Crystal & Space group & Functional & Remark & Net magnetic moment [μB/formula unit] \\
\hline
rhombohedral Sr3CaIrO6 & R-3c & DFT-r2SCAN & the magnetic order is undecided & 1.00 \\